DFT results

MgVO5As in P212121 by r2SCAN → u_rms(As) along a at 298 K 0.082 angstrom, root mean square displacement (RMSD) of As along the crystallographic b axis at 298 K 0.088 angstrom, root mean square atomic displacement (As, ∥ c, 298 K) 0.075 angstrom, u_rms(O) along a at 298 K 0.110 angstrom, root mean square displacement (RMSD) of O along the crystallographic b axis at 298 K 0.107 angstrom, root mean square atomic displacement (O, ∥ c, 298 K) 0.099 angstrom